Simulation summary

Formula & Symmetry & Method & Remark & Result \\
\hline
HfSnSiGeO8 & Cm & MACE-MPA-0 (machine-learned potential) & - & volume of the unit cell (24 atoms) 286.9 Å³; volume per atom 11.95 Å³ \\
Al$_2$NP & R3m & r2SCAN+rVV10 & - & unit cell volume (hexagonal axes, Z = 3) 178.9 Å³; volume per atom 14.91 Å³ \\
TaTi2Si6 & C222 & MACE-MPA-0 (machine-learned potential) & - & unit cell volume (18 atoms) 255.0 Å³ \\
Zr$_4$Si$_3$As$_4$Te & Pmm2 & DFT (r2SCAN) & - & unit cell volume (Z = 1) 229.1 Å³; volume per atom 19.09 Å³ \\
TiPtSi & F-43m & DFT-PBEsol & - & unit cell volume 199.1 Å³; number of atoms in the cell 12 \\
C6H9N3S2 & P21 & PET-OMAD-S+D3(BJ) (machine-learned potential) & - & volume of the unit cell 433.6 Å³; number of formula units Z 2 \\
Sc$_2$Au$_2$Zn$_{15}$ & R$\bar{3}$m & DFT (r2SCAN) & - & conventional cell volume (hexagonal axes) 870.4 Å³; number of formula units Z 3; volume per atom 15.27 Å³ \\
TaPd & P4/mmm & rMS-RPBEl & - & unit-cell volume (2 atoms) 31.86 Å³ \\
TiMoCu$_2$ & P4mm & DFT-PBEsol & - & unit cell volume 54.56 Å³; number of formula units Z 1 \\
Y$_8$C$_2$BiSb$_3$ & Amm2 & r2SCAN+SOC & - & cell volume V (28 atoms) 726.1 Å³; volume per atom 25.93 Å³ \\
ordered Mg$_{0.75}$Zn$_{0.25}$O & Pmmm & PBE+D3 & - & volume of the unit cell (8 atoms) 76.07 Å³ \\
Ba6Mg15In8 & Fm-3m & DFT (r2SCAN) & - & unit cell volume 3568 Å³; number of atoms in the cell 116; volume per atom 30.76 Å³ \\
SrS$_2$ & I4/mcm & DFT-PBEsol & - & unit cell volume 276.6 Å³; number of atoms in the cell 12; volume per atom 23.05 Å³ \\
Ga$_5$Sb$_2$AsSe$_3$ & Pmm2 & DFT (r2SCAN) & - & unit cell volume 295.8 Å³; number of atoms in the cell 11 \\
InGaSe$_2$ & P$\bar{3}$m1 & PET-OMAD-S+D3(BJ) (machine-learned potential) & - & unit-cell volume 201.4 Å³; number of formula units Z 2 \\
CaGa2SiO6 & Cc & DFT (r2SCAN) & - & cell volume 449.3 Å³; number of formula units Z 4; volume per atom 11.23 Å³ \\
MnFeNi$_2$ & C2/m & MACE-MPA-0 (machine-learned potential) & not the ground state & unit-cell volume 91.52 Å³; number of atoms in the cell 8 \\
Nd$_4$FeOS$_6$ & P6$_3$mc & DFT (r2SCAN) & - & unit cell volume (24 atoms) 507.8 Å³ \\
RbAgSe & P6$_3$/mmc & PET-MAD-S 1.6 (machine-learned potential) & - & unit cell volume (Z = 2) 178.6 Å³ \\
Zr$_2$Nb$_5$In & P4/mmm & DFT (r2SCAN) & - & conventional cell volume (Z = 1) 157.7 Å³ \\
Mg$_3$IrAu$_2$ & P4/mmm & PET-OMat-S (machine-learned potential) & - & volume of the conventional unit cell (6 atoms) 102.0 Å³ \\
orthorhombic ZnSnN$_2$ & Pna2$_1$ & DFT (r2SCAN) & - & conventional cell volume (Z = 4) 216.2 Å³ \\
SrPtCuAl5 intermetallic & Imm2, No. 44 & SevenNet-0 (machine-learned potential) & - & unit cell volume 295.5 Å³; number of atoms in the cell 16 \\
CuCo2S4 & Fd-3m & r2SCAN+rVV10 & - & unit cell volume (Z = 8) 829.4 Å³ \\
maslovite (BiPtTe) & - & r2SCAN+rVV10 & - & unit cell volume (Z = 4) 299.4 Å³ \\
BiInS$_2$ & R$\bar{3}$m & r2SCAN+rVV10 & - & volume of the conventional unit cell (hexagonal axes) 307.0 Å³; number of formula units Z 3; volume per atom 25.58 Å³ \\
Ti$_2$GaN & R$\bar{3}$m & rev-vdW-DF2 & - & unit cell volume (hexagonal axes, Z = 3) 156.2 Å³ \\
high quartz (SiO$_2$) & - & WC & - & conventional cell volume (Z = 3) 124.9 Å³ \\
Ti$_3$N & R$\bar{3}$c & DFT-PBEsol & - & unit cell volume (hexagonal axes) 322.2 Å³; number of formula units Z 6 \\
Ga$_2$NAs & Cm & DFT (LDA) & - & volume of the unit cell 387.3 Å³; number of formula units Z 6; volume per atom 16.14 Å³ \\
Ba3Ti3O8 & P-1 & r2SCAN+U & - & unit cell volume 198.4 Å³; number of atoms in the cell 14 \\
L10-ordered MnGa & - & DFT-PBE & - & unit-cell volume (2 atoms) 26.97 Å³ \\